Computed values

## BaSr3Sn2S8 (C2)
HSE results
calculated energy band gap: 3.52 eV

## InGeAs (Imm2)
r²SCAN+rVV10 results
formation energy: -0.17 eV per atom

## NiIrPt₆ (I4/mmm)
r²SCAN results
volumetric mass density: 20.1 g/cm³

## GePb₂C₂Sn (P3m1)
GGA-PBEsol results
bulk modulus B: 65 GPa

## Ag₃TeS₄ (I4̄2m)
r²SCAN+rVV10 results
Im ε_inter at ħω = 0.5 eV: 8.0
Im ε_inter at ħω = 0.75 eV: 7.0
Im ε_inter at ħω = 1 eV: 2.3
Im ε_inter at ħω = 1.25 eV: 2.7
Im ε_inter at ħω = 1.5 eV: 3.3
Im ε_inter at ħω = 2 eV: 7.4

## low-temperature monoclinic bismuth orthophosphate, lithium at an interstitial site (Liᵢ)
r²SCAN with HSE06 band edges results
remark: further charges may be stable
unpaired-electron count n_unp at a net charge of +1: 0.00
unpaired-electron count n_unp at a net charge of 0: 1

## delafossite AgInO2 (R-3m)
revPBE+D3 results
formation energy: -0.97 eV per atom

## BaMgAlSi₂ (I4̄m2)
r²SCAN results
CIE L*: 75
CIELAB red-green coordinate a*: 0.00
colour coordinate b*: -4
chroma C*: 5